DFT results

PmSCl [P21/c] was studied in r2SCAN+rVV10 (remark: 4f levels left out), where its hull distance equals 7 meV/atom and its calculated density equals 4.47 g/cm³.
CsCuZrS3 [Cmcm, #63] was studied in DFT (PBEsol), where its formation energy equals -1.34 eV/atom.
the KTaO3/CaSnO3 heterojunction grown on GdScO3(001) was studied in a dielectric-dependent hybrid with spin–orbit coupling (remark: this method failed a lab check: barrier for electrons), where its conduction band offset ΔEc (positive if lower in KTaO3) equals 0.568 eV.
Within DFT (PBEsol), skutterudite CeOs4P12 is found to have a calculated VBM–CBM gap of 0.23 eV. Experiment gives CeOs4P12 (Im-3) an optical gap of 0.3 eV (filled skutterudite, optical).
Within r2SCAN with spin–orbit coupling, p-type carriers in elpasolite Cs2NaYBr6 is found to have a highest power factor normalised by the relaxation time at 300 K of 18 ×10¹⁰ W/(m K² s), a highest power factor normalised by the relaxation time at 600 K of 32 ×10¹⁰ W/(m K² s) and a highest power factor normalised by the relaxation time at 900 K of 37 ×10¹⁰ W/(m K² s).
Within r2SCAN+rVV10 with HSE06 band edges, Cu3Au(111) on In2O3(11−20) (corundum structure) is found to have an n-type Schottky barrier height of -0.34 eV.
Within r2SCAN meta-GGA, body-centered tetragonal In is found to have a L* value of 96, a CIELAB a* of 1, a b* of -1 and a colour coordinate C* (CIELAB) of 1.
Within PBEsol+DMFT, Nb2Co8NiGa [P3m1] is found to have a max. long-lived d moment (PM state) of 0.645 μ_B, a largest unscreened (instantaneous) d-shell local moment of 1.743 μ_B and a quasiparticle mass enhancement of 1.629.
Within r2SCAN+U shifted to the HSE06 gap, Ca3Fe2O6 [I4/mmm, #139] is found to have a lowest photon energy with direct absorption coefficient α_dir ≥ 1 μm⁻¹ of 3.80 eV, a calculated onset–gap separation (E_onset − E_gap) of 0.36 eV, a lowest photon energy with direct absorption coefficient α_dir ≥ 10 μm⁻¹ of 3.96 eV, a 589 nm absorption coefficient due to k-conserving transitions of 0.00 per μm and a limiting efficiency of a 0.5-micrometre-thick solar cell based on the direct absorption spectrum of 0.3 %.
Within r2SCAN+DMFT at 600 K, paramagnetic, Mg2RuO4 [P4_122, #91] is found to have a largest single-axis instantaneous local moment from dynamical mean-field theory of 1.99 μ_B, a largest dynamically screened local magnetic moment along a single axis in the paramagnetic phase (DMFT) of 1.52 μ_B and a paramagnetic bandgap Eg calculated with DMFT of 0.0 eV.
Pd7Te3 [C2/m, #12] was studied in r2SCAN meta-GGA, where its Fermi-level DOS projected onto Pd 4d orbitals (per eV per Pd atom) equals 0.45, its Fermi-level DOS projected onto Te 5s orbitals (per eV per Te atom) equals 0.068 and its Fermi-level DOS projected onto Te 5p orbitals (per eV per Te atom) equals 0.64.
YCu2InO4 [P-3m1, #164] was studied in r2SCAN shifted to the HSE06 gap, where its calculated onset–gap separation (E_onset − E_gap) equals 1.17 eV, its lowest photon energy with direct absorption coefficient α_dir ≥ 10 μm⁻¹ equals 4.67 eV, its 589 nm absorption coefficient due to k-conserving transitions equals 0.00 per μm and its limiting efficiency of a 0.5-micrometre-thick solar cell based on the direct absorption spectrum equals 3.2 %.
Within r2SCAN+rVV10, SiO2 (001) [I-42d] with a LaSe (100) overlayer is found to have a shortest interatomic distance across the interface of 2.16 Å.
Within r2SCAN+D3(BJ)-ATM, Zr2TiGa2 [P4/mbm, #127] is found to have a net magnetic moment μ of 0.44 μ_B/atom.
Within r2SCAN+rVV10 and r2SCAN, Ba2Cu2S3 [C2/m, #12] is found to have a strongest IR peak position of 210 cm⁻¹, an intensity of the strongest infrared line of 427 km/mol, a total integrated IR intensity of 1668 km/mol and a highest polar LO phonon frequency of 329 cm⁻¹.
Sr2MnTaO6 [P2_1/c, #14] was studied in r2SCAN+U, where its rms vibrational amplitude of Sr in the a direction at 298 K equals 0.084 Å, its u_rms(Sr) along b at 298 K equals 0.086 Å, its Sr c-axis RMS displacement at 298 K equals 0.086 Å, its rms vibrational amplitude of Mn in the a direction at 298 K equals 0.053 Å, its u_rms(Mn) along b at 298 K equals 0.052 Å and its Mn c-axis RMS displacement at 298 K equals 0.066 Å.
Within r2SCAN meta-GGA, Ti6Sb2S [P-62m, #189] is found to have a modulus of rigidity of 58.6 GPa, a Young's modulus of 153 GPa, a Poisson ratio of 0.31, a calculated density of 6.07 g/cm³ and a hydrostatic bulk modulus of 131 GPa.
Within HSE06 hybrid DFT, La2PdO2 [I4/mmm] is found to have a calculated VBM–CBM gap of 0.38 eV.
Within r2SCAN meta-GGA, La2MnRh3Sn4 [P-4m2, #115] is found to have an electronic density of states N(EF) with SO coupling of 0.59 per eV per atom.
Within r2SCAN+U, Ni2Fe3Ti(PO4)6 [R3, #146] is found to have a NN P–O separation of 1.51 Å, a NN Ti–O separation of 1.87 Å, a NN Fe–O separation of 1.91 Å and a NN Ni–O separation of 2.11 Å.
Within r2SCAN+rVV10, K2AgPS4 [P-1, #2] is found to have a 11 component of the elastic stiffness tensor in Voigt notation of 48.2 GPa, a 12 component of the elastic stiffness tensor in Voigt notation of 18.1 GPa, a 13 component of the elastic stiffness tensor in Voigt notation of 14.2 GPa, a 22 component of the elastic stiffness tensor in Voigt notation of 43.4 GPa, a 23 component of the elastic stiffness tensor in Voigt notation of 13.8 GPa and a 33 component of the elastic stiffness tensor in Voigt notation of 38.3 GPa.
Within r2SCAN meta-GGA, BaSr2Au8Sn3 [C2/m, #12] is found to have an unscreened plasma frequency of 3.80 eV, a √⟨v_F²⟩ of 5.82 ×10⁵ m/s, a product of electrical resistivity ρ and carrier mean free path λ of 21.0 ×10⁻¹⁶ Ω m², an ωp,min of 3.11 eV, a ħω_p (max) of 4.43 eV and a product of resistivity and electron mean free path along the most favourable axis of 15.6 ×10⁻¹⁶ Ω m².
La4FeGa3O12 [P-1, #2] was studied in r2SCAN+U, where its bulk-to-shear modulus ratio equals 2.03, its longitudinal wave velocity equals 6.48 km/s, its speed of sound (transverse waves) equals 3.53 km/s, its Debye-averaged speed of sound equals 3.94 km/s, its Debye temperature equals 513 K and its minimum phonon thermal conductivity equals 1.4 W m-1 K-1.
Within r2SCAN meta-GGA, GaAl2P3 [Cc] (at 600 K) is found to have a phonon frequency below which 50% of the heat is carried of 61 cm⁻¹ and a phonon frequency below which 90% of the heat is carried of 168 cm⁻¹.